DFT results

Pt3Se4 (R-3m) / optB86b-vdW / net magnetic moment μ: 0.00 μB/atom
CaYCuS3 (Cmcm, no. 63) / DFT-r2SCAN (remark: without LO-TO splitting) / highest Γ-point phonon frequency: 306 cm⁻¹
C15H23NO5 (P1, no. 1) / DFT-HSE06 / calculated minimum direct energy gap: 3.21 eV / calculated band gap including spin-orbit coupling: 3.19 eV
Ag3P11 (Cm), +1% biaxial strain in the (100) plane / DFT-HSE06 / calculated electronic band gap: 1.55 eV
Ti4MoCo5 (P4/mmm, no. 123) / r2SCAN + SOC / orbital moment μ_L of Mo for spins parallel to the c axis: -0.019 μB
BaMg2In (P4/nmm, no. 129) / DFT-r2SCAN / hyperbolic bandwidth: 0.00 eV / average imaginary part of the interband relative permittivity (800–2500 nm): 32
Si31C (I-43m) / DFT-r2SCAN / formation energy per atom: 0.04 eV per atom
Zr2Se3S3 (Pm) / r2SCAN+rVV10 and r2SCAN (remark: signs depend on the cell's orientation) / piezoelectric strain coefficient d31: 0.1 pC/N / piezoelectric strain coefficient d32: 0.1 pC/N / piezoelectric strain coefficient d33: 0.8 pC/N / piezoelectric strain coefficient d35: -0.4 pC/N
Ga2Si2O7 (P21/c, no. 14) / Boltzmann equation in the hybrid HSE06 / relative weight of the Wigner coherence term in κ_lat at 300 K (BTE with the HSE06 hybrid functional): 3.61 % / max-to-min anisotropy ratio of the phonon thermal conductivity at 300 K from HSE06 BTE calculations: 1.29 / phonon thermal conductivity κ_ph in the direction where it is lowest, from the Boltzmann equation with HSE06 at 300 K: 8.59 W/m·K / HSE06-BTE average phonon linewidth normalized by frequency at 300 K: 1.52 % / direction-averaged lattice thermal conductivity κ_lat at 300 K from the HSE06 phonon BTE: 10.10 W/m·K / isotropically averaged κ_ph for 20 nm grains at 300 K at the HSE06 level: 3.22 W/m·K
CdSiAs2 (101)/Mg3Nb6O11 (01-12) interface / r2SCAN+rVV10 / W_sep: 1.29 J m⁻² / minimum interfacial distance: 2.56 Å / interfacial dipole shift: 1.78 eV
K6CuSi2O8 (P-1, no. 2) / r2SCAN+U / 2p-projected electron count per O site in the occupied bands: 5.2 / centre of gravity of the occupied O 2p states with respect to the top of the valence band: -2.33 eV
CoNiPt2 (Cmmm, no. 65) / DFT-r2SCAN / ε″ (interband, 3 eV): 15 / ε″ (interband, 5 eV): 5.9